DyNbB4 (No. 191) was studied in DFT (PBEsol), where its unit cell volume equals 61.08 Å³, its number of formula units Z equals 1 and its volume per atom equals 10.18 Å³.
La2FeGe4 (No. 38) was studied in DFT (r2SCAN), where its conventional cell volume equals 313.0 Å³ and its number of formula units Z equals 2.
Within OFR2, Co3Al (No. 225) is found to have a cell volume V of 175.8 Å³ and a number of atoms in the cell of 16.
CsDyZnSe3 (Cmcm) was studied in DFT (r2SCAN), where its conventional cell volume (Z = 4) equals 731.0 Å³ and its volume per atom equals 30.46 Å³.